Co2Sn3 (C2/c, monoclinic) by DFT (r2SCAN) → formation enthalpy 0.14 eV per atom